| Crystal | Symmetry | Method | Result |
|---|---|---|---|
| In2BaSb4 | Pnma, #62 | r2SCAN+rVV10 | cell volume 911.7 Å³; number of atoms in the cell 28; volume per atom 32.56 Å³ |
| AlIn2P2N | P3m1, #156 | PBEsol | unit-cell volume 120.4 Å³; number of formula units Z 1 |
| Ga3NiPt2Y3 | P-62m, #189 | PET-OMat-S (machine-learned potential) | unit cell volume (Z = 1) 173.6 Å³ |
| Li3AsSe3S | Cm, #8 | rev-vdW-DF2 | volume of the unit cell 370.4 Å³; number of atoms in the cell 16; volume per atom 23.15 Å³ |
| Cu4Ge2SeSTe4 | Cm, #8 | PET-OMAD-S (machine-learned potential) | cell volume 575.1 Å³; number of formula units Z 2 |
| HgTl2GeSe4 | I-42m, #121 | r²SCAN | unit cell volume 448.6 Å³; number of atoms in the cell 16 |
| InWN2 | P63/mmc | SevenNet-l3i5 (machine-learned potential) | volume of the conventional unit cell 92.12 Å³; number of atoms in the cell 8 |
| beta-Sc3LaB4O12 | R32, #155 | SevenNet-0 (machine-learned potential) | cell volume V (hexagonal axes, 60 atoms) 684.2 Å³ |